CsBiIn2Br6 (R3) | PBEsol | lowest optical phonon at the zone centre (negative if imaginary) 24.42 cm⁻¹ | mean electronic relative permittivity 4.628 | long-wavelength refractive index (mean over directions) 2.151
VPd2Ag (P4/mmm) | optPBE-vdW | lowest optical phonon at the zone centre (negative if imaginary) 86.38 cm⁻¹
PbMg4SeTe4 (I4/mmm) | r2SCAN | lowest optical phonon at the zone centre (negative if imaginary) 33.49 cm⁻¹
ordered Zn0.4Cd0.6S0.2Se0.8 (Imm2), -0.75% equibiaxial strain in (001) | Stillinger-Weber (force field) | lowest optical phonon at the zone centre (negative if imaginary) 65.14 cm⁻¹
γ′-tetracobalt nitride, +0.8% equibiaxial strain in (001) | PBEsol | lowest optical phonon at the zone centre (negative if imaginary) 99.87 cm⁻¹
tetraarsenic pentasulfide (As4S5) (P21/m), pressure: 2 GPa | rVV10 | lowest optical phonon at the zone centre (negative if imaginary) 32.16 cm⁻¹
Ge4RuP4 (P1), -3% equibiaxial strain in (001) | HSE06 | lowest optical phonon at the zone centre (negative if imaginary) 142.1 cm⁻¹
Ga4SnSb2Se (I-42m) | r2SCAN | lowest optical phonon at the zone centre (negative if imaginary) 57.41 cm⁻¹ | mean lattice thermal conductivity at 300 K 9.787 W/(m K) | lattice thermal conductivity across the c axis at 300 K 10.21 W/(m K) | lattice thermal conductivity along the c axis at 300 K 8.934 W/(m K) | mean lattice thermal conductivity at 300 K with a single isotope of each element 9.975 W/(m K)
In4AlN2Sb3 (R3m) | PBEsol | lowest optical phonon at the zone centre (negative if imaginary) 20.77 cm⁻¹
Ba2AuN (R-3m) | PET-OMat-S (machine-learned potential) | lowest optical phonon at the zone centre (negative if imaginary) 45.73 cm⁻¹
NiAl4Sn (P4/mmm) | r2SCAN | lowest optical phonon at the zone centre (negative if imaginary) 109.6 cm⁻¹
Ni5PTe2 (I4/mmm) | rVV10 | lowest optical phonon at the zone centre (negative if imaginary) 49.93 cm⁻¹
In2SbTe (P4/mmm) | HSE06 | lowest optical phonon at the zone centre (negative if imaginary) 27.45 cm⁻¹
BaRh2Sb2 (I4/mmm) | LDA | lowest optical phonon at the zone centre (negative if imaginary) 76.39 cm⁻¹
RbKMgH4 (I4mm), pressure: 10 GPa | PBEsol+D4 | lowest optical phonon at the zone centre (negative if imaginary) 115.8 cm⁻¹ | mean electronic relative permittivity 3.635 | long-wavelength refractive index (mean over directions) 1.907 | birefringence (extraordinary less ordinary index) -0.022
PbZnS2 (Pmn21), pressure: 2 GPa | rVV10 | lowest optical phonon at the zone centre (negative if imaginary) 18.66 cm⁻¹
MgLu2SnO6 (R-3), on the lattice of MgLa2SnO6 | LDA | lowest optical phonon at the zone centre (negative if imaginary) 119.0 cm⁻¹ | mean electronic relative permittivity 4.178 | long-wavelength refractive index (mean over directions) 2.044 | birefringence (extraordinary less ordinary index) -0.038
ordered In0.75Ga0.25Se0.5S0.5 (Cm), pressure: 6 GPa | HSE06+D3(BJ) | lowest optical phonon at the zone centre (negative if imaginary) 51.82 cm⁻¹
KPt2Se3 (R-3m) | PBEsol | lowest optical phonon at the zone centre (negative if imaginary) 51.10 cm⁻¹
TiAgCu4 (F-43m), +3% shear strain between [001] and [110] | PET-OMat-S (machine-learned potential) | lowest optical phonon at the zone centre (negative if imaginary) 85.75 cm⁻¹
Mg2Zn2SeTe3 (P-4m2) | HSE06 | lowest optical phonon at the zone centre (negative if imaginary) 43.79 cm⁻¹
Ca4PBiBr2 (P2/m) | PET-OMAD-S (machine-learned potential) | lowest optical phonon at the zone centre (negative if imaginary) 19.47 cm⁻¹
Rb2AgF3 (Immm) | r2SCAN | lowest optical phonon at the zone centre (negative if imaginary) -59.57 cm⁻¹ | mean electronic relative permittivity 2.405 | long-wavelength refractive index (mean over directions) 1.551
Cu2ZrTe3 (C2/m), pressure: 8 GPa | r2SCAN | lowest optical phonon at the zone centre (negative if imaginary) 43.24 cm⁻¹